Calculated properties

Calculations on rhombohedral InGaO3 [R-3, no. 148] with DFT (PBEsol) yield a unit cell volume (hexagonal axes) of 333.7 Å³ and a number of formula units Z of 6.
Calculations on monoclinic Li3Al2GaO6 [Cm, no. 8] with MS-PBEl yield a unit cell volume (Z = 2) of 252.7 Å³.